First-principles data

According to HSE06, BiCrTiO6 (P42nm) has an ε_∞ of 5.86, a refr. index of 2.42, an optical anisotropy Δn of 0.237, a normal-incidence reflectance below the band gap of 0.172 and an electronic polarizability α_e of 15.1 Å³ per formula unit.
According to r2SCAN+rVV10, Rb6AuI5 (C2/m) has an E_hull of 23 meV atom⁻¹, a cohesion energy of 2.78 eV/atom, a ρ of 3.93 g/cm3 and a formation energy with SOC of -1.423 eV/atom.